CsGeBr3 (Cmc21)
functional: r²SCAN
volume of the unit cell: 773.0 Å³
number of formula units Z: 4
volume per atom: 38.65 Å³

Ag5IrSc6 (Cmmm, #65)
functional: r²SCAN
volume of the unit cell (Z = 2): 463.4 Å³

Ca4TeSeF4 (Cmmm)
functional: LDA
volume of the unit cell: 346.9 Å³
number of atoms in the cell: 20
volume per atom: 17.34 Å³

PdTl2Br6 (Fm-3m)
functional: PBEsol
volume of the unit cell: 1029 Å³
number of atoms in the cell: 36
volume per atom: 28.59 Å³

Cs2F6KSb (R3, #146)
functional: r²SCAN
volume of the unit cell (hexagonal axes): 633.6 Å³
number of atoms in the cell: 30
volume per atom: 21.12 Å³

BaSrInAsO6 (F-43m)
functional: MACE-MPA-0 (machine-learned potential)
volume of the unit cell (Z = 4): 529.3 Å³

In2O5Sn (Cmcm, #63)
functional: PET-OMAD-S (machine-learned potential)
volume of the unit cell (Z = 4): 455.2 Å³

AgCuF6 (P312)
functional: HSE06
volume of the unit cell: 95.76 Å³
number of formula units Z: 1

F7Na2NiSb (Imma, #74)
functional: PBE+U
volume of the unit cell (44 atoms): 638.9 Å³

GdPd (Pm-3m, #221)
functional: r²SCAN
volume of the unit cell: 43.86 Å³
number of formula units Z: 1

K2WO4 (C2/m)
functional: PBE
volume of the unit cell: 541.2 Å³
number of atoms in the cell: 28

W2N (ditungsten nitride) (I4_1/amd, #141)
functional: PBEsol
volume of the unit cell (Z = 4): 142.9 Å³
volume per atom: 11.91 Å³

Hf2SiN4 (Imma)
functional: r²SCAN
volume of the unit cell (Z = 8): 646.8 Å³

AcO6UY (P3m1, #156)
functional: r²SCAN
volume of the unit cell (9 atoms): 127.1 Å³

CGe2Te6 (C222, #21)
functional: PBE
volume of the unit cell (18 atoms): 749.6 Å³
volume per atom: 41.65 Å³

RbRhS2 (R-3m, #166)
functional: PET-OMat-S (machine-learned potential)
volume of the unit cell (hexagonal axes): 257.4 Å³
number of atoms in the cell: 12